crystal & symmetry & case & method & remark & result \\
\hline
crystalline Os3Hf on amorphous Al2O3 with 7 O/nm² between them & - & - & r²SCAN with HSE06 band edges & a learned potential made the glass; doubtful & E$_F$ − E$_v$ at the interface 3.803 eV \\
Ag4AuAl & Cmmm & - & r2SCAN & - & intensity reflection coefficient at 450 nm 61 %; intensity reflection coefficient at 550 nm 81 %; intensity reflection coefficient at 633 nm 87 %; intensity reflection coefficient at 650 nm 88 % \\
YPtAu & Cmcm & - & r2SCAN & - & calculated bandgap energy 0.00 eV \\
SnPtS$_3$Se & Cm & ultrathin sheet, 1 layer & SevenNet-0+D3(BJ) (machine-learned potential) & - & energy of cleavage 0.45 J m⁻² \\
TaMnCo & Imma & - & r2SCAN & - & magnetic moment on the tantalum atom -0.43 μ_B; magnetic moment on the manganese atom 2.56 μ_B; magnetic moment on the cobalt atom 1.35 μ_B \\
Cu2HgSnSe4 & Pmn21 & electrons & r²SCAN + SOC & The undoped crystal's own electrons and holes change the coefficient by 10 μV/K or more up to 10¹⁸ per cm³ at 300 K, up to 10¹⁹ at 600 K and up to 10¹⁹ at 900 K, and the second set's often at heavier doping and lower temperature too. Those values hang on the gap, and on giving electrons and holes the same relaxation time. r2SCAN can close a real gap & maximum power factor per unit relaxation time (PF/τ) at 300 K 1.7 ×10¹⁰ W/(m K² s); maximum power factor per unit relaxation time (PF/τ) at 600 K 7.2 ×10¹⁰ W/(m K² s); maximum power factor per unit relaxation time (PF/τ) at 900 K 15 ×10¹⁰ W/(m K² s) \\
hexagonal lanthana & P-3m1 & Ge at the La position & HSE06 & shallow levels aren't counted & upper limit of the stable charge-state range 1 e; lowest stable q -3 e \\
Lu$_5$Pb$_3$Ge & C2/m & - & r2SCAN & - & magnetization M 0.00 μ_B/atom \\
NaCu(CO$_3$)$_2$ & R-3 & - & r2SCAN & - & energy above hull (E$_{hull}$) 0.0 meV per atom; cohesion energy 5.09 eV per atom; ρ$_{calc}$ 3.39 g/cm3 \\
C$_8$H$_5$KO$_4$ & Pca2$_1$ & - & r²SCAN+rVV10 & - & upper limit of the phonon spectrum 3198 cm-1; average phonon wavenumber 969 cm-1; Debye temperature Θ$_D$ based on the mean phonon frequency ⟨ω⟩ 1859 K; maximum phonon gap 753 cm-1; energy of zero-point lattice vibrations 180.2 meV per atom; specific heat at constant volume at 298 K 0.938 J g⁻¹ K⁻¹ \\
Ti$_2$Pt$_2$GaSb & I-42d & - & r2SCAN & - & r.m.s. amplitude of thermal vibration of Ti along the c-axis at T = 298 K 0.066 angstrom; root-mean-square displacement of titanium perpendicular to the c axis at 298 K 0.067 angstrom; r.m.s. amplitude of thermal vibration of Pt along the c-axis at T = 298 K 0.066 angstrom; root-mean-square displacement of platinum perpendicular to the c axis at 298 K 0.065 angstrom; r.m.s. amplitude of thermal vibration of Ga along the c-axis at T = 298 K 0.072 angstrom; root-mean-square displacement of gallium perpendicular to the c axis at 298 K 0.075 angstrom \\
a-Al$_{18.18}$O$_{63.64}$Zr$_{18.18}$ & - & O vacancy & HSE06 & this method failed its lab check; a learned potential made the glass & σ of ε(+2/+1) − E$_{VBM}$ over sites 0.51 eV; σ of ε(+1/0) − E$_{VBM}$ over sites 0.20 eV; σ of ε(0/-1) − E$_{VBM}$ over sites 0.30 eV; σ of ε(-1/-2) − E$_{VBM}$ over sites 0.47 eV; σ of ε(+2/0) − E$_{VBM}$ over sites 0.19 eV; σ of ε(0/-2) − E$_{VBM}$ over sites 0.32 eV \\
a-Si$_{0.56}$Mg$_{0.32}$Sc$_{0.12}$O$_{1.02}$N$_{0.4}$ & - & - & HSE06 & a learned potential made the glass & calculated E$_g$ (with band tails) 4.294 eV \\
AlCu$_{11}$ & C2/m & - & HSE06 & - & E$_f$ -0.06 eV per atom \\
BiCuO(AsO$_4$) & P-1 & - & r²SCAN+U & - & Θ$_{CW}$ -13 K \\
Zr6RuSi2 & P-62m & - & r2SCAN & - & Fermi-level density of states 1.13 per eV per atom \\